Calculated properties

Calculations on SnBi₈Se in Imm2, No. 44 with r2SCAN+rVV10 yield a modulus of rigidity (G) of 17 GPa and a modulus of elasticity of 43 GPa. Calculations on Mn3Sb in I4/mmm with r2SCAN yield a modulus of rigidity (G) of 53 GPa and a modulus of elasticity of 130 GPa. Calculations on LiLaBi₂ in P4/nmm, No. 129 with r2SCAN+rVV10 yield a modulus of rigidity (G) of 26.1 GPa, a modulus of elasticity of 65.8 GPa, a Poisson ratio of 0.26, a D_calc of 8.29 g/cm3, an inverse volume compressibility of 40.2 GPa and a universal anisotropy index A^U of 2.0. With r2SCAN, we obtain for Y₈GeSe₄S₃ in R3̄m, No. 166 a modulus of rigidity (G) of 51.1 GPa, a modulus of elasticity of 128 GPa, a Poisson ratio of 0.25, a D_calc of 5.37 g/cm3, an inverse volume compressibility of 84.6 GPa and a universal anisotropy index A^U of 1.1.